DFT results

compound & symmetry & method & electrons per atom (filled shells, Ti 3d) & band centre from the Fermi level (filled shells, Ti 3d) [eV] & electrons per atom (filled shells, Ni 3d) & band centre from the Fermi level (filled shells, Ni 3d) [eV] & electrons per atom (filled shells, Ga 4s) & band centre from the Fermi level (filled shells, Ga 4s) [eV] \\
\hline
Ti4NiGa3 & Pmm2 & DFT (r2SCAN) & 2.9 & -1.51 & 8.8 & -2.39 & 1.1 & -6.95 \\